Simulation summary

RaAg<sub>2</sub>SiS<sub>4</sub> in I222 / PBE0 / calculated bandgap: 2.76 eV
intermetallic CaPdGa<sub>6</sub> in P4/mmm / r2SCAN / calculated bandgap: 0.00 eV